Computed values

| compound | symmetry | theory | result |
|---|---|---|---|
| Ca3STe2 | P-3m1 | hybrid DFT (HSE06) | calculated band gap 2.2 eV |
| Ga4IrPd3Y2 | P-4m2 | DFT (r2SCAN) | zz component of the Y electric-field-gradient tensor in its principal axis system 1.67 ×10²¹ V/m²; yttrium electric field gradient (EFG) asymmetry parameter 0.90 |
| Re3V4 | I4/mmm | DFT (r2SCAN) | average volume per atom 14 A^3/atom |
| Co3PtSi4Zr2 | P-4m2 | hybrid DFT (HSE06) | average volume per atom 14 A^3/atom |